First-principles data

CoPd in #221 / GGA-PBE (remark: other calculations of this phase find no net moment) / total magnetic moment 2.25 μB/formula unit
MnFe2B4 in #71 / HSE (remark: other calculations of this phase find no net moment) / total spin moment 7.10 μB/formula unit
In2HfGeTe6 in P21/m / r²SCAN / magnetic moment per formula unit 0.00 μB
Zr2B2N in #187 / r²SCAN / total spin moment per formula unit 0.00 μB
MnFeRh14 in P4/mmm / r²SCAN / net moment 0.00 μB/formula unit
CeBiTe in #129 / HSEsol (remark: another spin order may be lower) / net moment 1.01 μB/formula unit
LiZr4S7 in #164 / r2SCAN+rVV10 / magnetic moment per formula unit 0.00 μB
Ag2CuSiO4 in #82 / HSE (remark: another spin order may be lower) / net magnetic moment 1.00 μB/formula unit
Nb2VSe4 in #12 / DFT-LDA (remark: not the ground state) / total magnetic moment 2.18 μB/formula unit
CuGeAsSe in #160 / HSEsol / total spin moment 0.00 μB per formula unit
Mg2VN3 in #12 / r²SCAN / magnetic moment per formula unit 0.00 μB
Sr6Sn2ON in #225 / r²SCAN / net magnetisation per formula unit 0.00 Bohr magnetons
Co2Pt in #63 / HSE / total spin moment 4.50 μB/formula unit
LiBiO3 in #56 / HSE / net magnetic moment 0.00 μB per formula unit
MnTiF8 in C2/m / r2SCAN+U / total magnetic moment 0.00 μB per formula unit
CaAgCoAs2 in I-4m2 / r²SCAN / total spin moment 0.00 μB per formula unit
ZnCl2 in #205 / r²SCAN / magnetic moment 0.00 μB/formula unit
Y4Te3S4 in #12 / r²SCAN / magnetic moment 0.00 μB per formula unit
CeNi3 in R-3m / r2SCAN+rVV10 (remark: the magnetic order is undecided) / total magnetic moment 0.09 μB per formula unit
Pb7In16TiO40 in #42 / r²SCAN / total magnetic moment 0.00 μB per formula unit
NbVNi14 in #123 / r²SCAN / magnetic moment per formula unit 4.68 μB
Ag4ZnSi2S7 in Cc / HSE / total spin moment per formula unit 0.00 μB
LuNi5 in #191 / r²SCAN / net moment 2.0 μB/formula unit
TaVTe8 in P422 / DFT-LDA / magnetic moment 0.00 μB/formula unit